DFT results

When L10 CoPd is calculated with revPBE, the cell volume V (2 atoms) is 27.33 Å³ and the volume per atom is 13.66 Å³.
We ran r2SCAN on ScCu2Si2 in I4/mmm and found that its volume of the conventional unit cell is 144.9 Å³ and its number of formula units Z is 2.
When monoclinic B2ClBr5 in Pm is calculated with r2SCAN+D3(BJ), the unit-cell volume is 238.9 Å³ and the number of atoms in the cell is 8.
We ran r2SCAN on orthorhombic LaAl3P4 in Ama2 and found that its volume of the unit cell is 680.0 Å³ and its number of formula units Z is 4.
When ZnSO4 in I-4 is calculated with HSE06, the unit cell volume (12 atoms) is 190.3 Å³ and the volume per atom is 15.86 Å³.
We ran r2SCAN on Sc3Ga2Ge3 in I4cm and found that its conventional cell volume (Z = 4) is 582.7 Å³.
We ran HSE06+D3(BJ) on ZrPtSe2Te2 in P3m1 and found that its volume of the conventional unit cell is 141.0 Å³, its number of formula units Z is 1 and its volume per atom is 23.50 Å³.
When vacancy-ordered double perovskite Cs2SnBr6 in Fm-3m is calculated with LDA, the volume of the unit cell (36 atoms) is 1166 Å³ and the volume per atom is 32.39 Å³.
When La2Pd2Sn in P4/mbm is calculated with r2SCAN, the volume of the conventional unit cell is 247.8 Å³, the number of atoms in the cell is 10 and the volume per atom is 24.78 Å³.
We ran MACE-MPA-0 (machine-learned potential) on rhombohedral Sr3Al2O6 in R-3c and found that its unit cell volume (hexagonal axes) is 1034 Å³ and its number of atoms in the cell is 66.
We ran r2SCAN on orthorhombic Hf3Se in Cmcm and found that its cell volume (16 atoms) is 319.8 Å³.
We ran PBEsol on tetragonal BeHg4S5 in I-4 and found that its cell volume V is 451.1 Å³, its number of atoms in the cell is 20 and its volume per atom is 22.55 Å³.
We ran SevenNet-0 (machine-learned potential) on Ni2Ge in P63/mmc and found that its unit-cell volume (Z = 2) is 71.12 Å³.
We ran r2SCAN+U on rhombohedral MgMnO2 in R-3m and found that its unit cell volume (hexagonal axes, 12 atoms) is 121.7 Å³ and its volume per atom is 10.14 Å³.
When Mn2NiPt in P4/mmm is calculated with r2SCAN, the cell volume (4 atoms) is 53.40 Å³ and the volume per atom is 13.35 Å³.
We ran r2SCAN on cubic MgNiRhAl in F-43m and found that its unit cell volume is 211.0 Å³ and its number of atoms in the cell is 16.
We ran r2SCAN on tetragonal ZnGa2Po4 in I-42m and found that its unit cell volume (14 atoms) is 468.2 Å³.
We ran r2SCAN on orthorhombic Ba2Mg6Si2Ge in Amm2 and found that its volume of the conventional unit cell (22 atoms) is 572.1 Å³ and its volume per atom is 26.00 Å³.
We ran r2SCAN on hexagonal Nb4AuC2As in P-6m2 and found that its volume of the conventional unit cell (Z = 1) is 117.7 Å³.
When orthorhombic perovskite NaSbO3 is calculated with r2SCAN, the unit cell volume is 226.0 Å³, the number of formula units Z is 4 and the volume per atom is 11.30 Å³.
We ran r2SCAN on tetragonal HfTiIrAl8 in I4/mmm and found that its cell volume (Z = 4) is 721.9 Å³.
When NbSe2I2 in C2/m is calculated with HSE06+D3, the unit-cell volume (20 atoms) is 610.1 Å³.
We ran HSE06 on monoclinic SrSnS3 in C2/m and found that its cell volume (Z = 4) is 494.3 Å³ and its volume per atom is 24.71 Å³.
When cubic Mo6PtGa in Pm-3 is calculated with PET-OMat-S (machine-learned potential), the unit-cell volume (8 atoms) is 124.2 Å³.